First-principles data

We ran r2SCAN+rVV10 shifted to the HSE06 gap on Cs3Cu3As2 [#166] and found that its n∞ is 2.58, its high-frequency dielectric constant is 6.63, its n at 589 nm is 3.09, its birefringence Δn at long wavelengths is 0.094, its birefringence Δn at 589 nm is 0.189 and its direct absorption edge (α = 1 μm⁻¹) is 2.08 eV. We ran DFT-r2SCAN on Cs4CaMg3F12 [#166] and found that its rms displacement of Cs along c at 298 K is 0.125 angstrom, its Cs RMS displacement ⊥ c at 298 K is 0.112 angstrom, its rms displacement of Ca along c at 298 K is 0.086 angstrom, its Ca RMS displacement ⊥ c at 298 K is 0.085 angstrom, its rms displacement of Mg along c at 298 K is 0.083 angstrom and its Mg RMS displacement ⊥ c at 298 K is 0.094 angstrom.